DFT results

Calculations on Hg2ZnTe3 (Imm2, No. 44) with MACE-MPA-0 (machine-learned potential) yield a cell volume of 413.6 Å³, a number of formula units Z of 2 and a volume per atom of 34.47 Å³.

With DFT (LDA), we obtain for Sn2GeSi (R3m, No. 160) a cell volume (hexagonal axes) of 323.3 Å³ and a number of formula units Z of 3.